First-principles data

Within DFT (r2SCAN), monoclinic YAgSSe (P21, #4) is found to have a unit cell volume of 185.9 Å³ and a number of atoms in the cell of 8. YRh2Zn (P4/mmm) was studied in DFT (r2SCAN), where its volume of the conventional unit cell equals 65.08 Å³ and its number of formula units Z equals 1. monoclinic BeMgHgSe3 (Cm, #8) was studied in DFT (PBEsol), where its unit cell volume equals 281.3 Å³, its number of atoms in the cell equals 12 and its volume per atom equals 23.44 Å³. orthorhombic CeRhAs (Pnma, #62) was studied in DFT (PBE), where its unit cell volume (12 atoms) equals 243.4 Å³ and its volume per atom equals 20.28 Å³. Within DFT (PBE), tetragonal Mg2SSe (P4/mmm, #123) is found to have a unit cell volume of 79.50 Å³ and a number of formula units Z of 1. Within MACE-MPA-0 (machine-learned potential), tetragonal Zn4O3S (I-42m, #121) is found to have a unit cell volume of 222.0 Å³, a number of formula units Z of 2 and a volume per atom of 13.87 Å³. rhombohedral SrNiCuGe (R3m, #160) was studied in DFT (PBEsol), where its cell volume (hexagonal axes, Z = 3) equals 231.1 Å³. B1 magnesium oxide was studied in DFT-LDA, where its cell volume V (Z = 4) equals 72.10 Å³.